At the r2SCAN+rVV10 level, Tl3AsCl6 [P21/c] shows a hull distance of 34 meV per atom, a cohesion energy of 2.86 eV/atom, a mass density of 5.18 g/cm³ and a SOC-corrected formation energy of -1.008 eV/atom.